First-principles data

Calculations on FeCo7 (space group Pmm2) with DFT-PBE yield a unit cell volume (Z = 1) of 87.48 Å³.
With MACE-MPA-0 (machine-learned potential), we obtain for In<sub>2</sub>Mg (space group I4/mmm, tetragonal) a unit cell volume of 148.0 Å³, a number of atoms in the cell of 6 and a volume per atom of 24.67 Å³.
With DFT-r2SCAN, we obtain for GaCu<sub>2</sub>Ca<sub>2</sub> (space group C2/c, monoclinic) a unit cell volume of 409.0 Å³ and a number of formula units Z of 4.
With SevenNet-l3i5 (machine-learned potential), we obtain for Pb2ZrTiO6 (space group P4/mmm) a unit cell volume of 138.0 Å³, a number of atoms in the cell of 10 and a volume per atom of 13.80 Å³.
With DFT-PBEsol, we obtain for CoZr<sub>2</sub>Si<sub>2</sub> (space group Immm, orthorhombic) a unit cell volume (Z = 2) of 155.0 Å³.
Calculations on GeSc<sub>2</sub>SeTe<sub>3</sub> (space group Imm2, orthorhombic) with PET-OMAD-S (machine-learned potential) yield a unit cell volume (14 atoms) of 372.3 Å³.
With DFT-r2SCAN, we obtain for AlTlRb<sub>2</sub>F<sub>6</sub> (space group Fm-3m, cubic) a volume of the unit cell (Z = 4) of 700.0 Å³.
With DFT-PBEsol, we obtain for PdCo<sub>4</sub>Fe<sub>5</sub> (space group P4/mmm, tetragonal) a cell volume (10 atoms) of 114.2 Å³.
With DFT-r2SCAN, we obtain for AlLaCa<sub>2</sub>O (space group P4/mmm, tetragonal) a cell volume V of 118.0 Å³ and a number of atoms in the cell of 5.
Calculations on PdPtSi (space group P-62m, hexagonal) with PET-OMat-S (machine-learned potential) yield a unit-cell volume (9 atoms) of 132.8 Å³.
Calculations on NaKHgTe (space group F-43m) with DFT-r2SCAN yield a conventional cell volume of 506.6 Å³ and a number of formula units Z of 4.
With DFT-r2SCAN, we obtain for RbKSc2P2O (space group I4mm) a unit cell volume of 320.4 Å³ and a number of formula units Z of 2.